With DFT (r2SCAN), we obtain for Ga₅Ir₃La₂ (Ibam, no. 72) a resistivity × MFP, worst axis of 40.0 ×10⁻¹⁶ Ω m².